1. TlPdYb (No. 189): PBEsol, quasi-harmonic to first order, at constant pressure PBEsol specific heat at constant pressure at room temperature 78.0 J/(mol K)
2. Pt2PdTa (No. 139): PBEsol, quasi-harmonic to first order, at constant pressure, with the electrons' part, if any PBEsol specific heat at constant pressure at room temperature 98.8 J/(mol K)
3. InNi3As (No. 57): PBEsol, quasi-harmonic to first order, at constant pressure, with the electrons' part, if any PBEsol specific heat at constant pressure at room temperature 123.0 J/(mol K)
4. GdCrB4 (Cmmm): PBEsol, quasi-harmonic to first order, at constant pressure, with the electrons' part, if any PBEsol specific heat at constant pressure at room temperature 97.2 J/(mol K)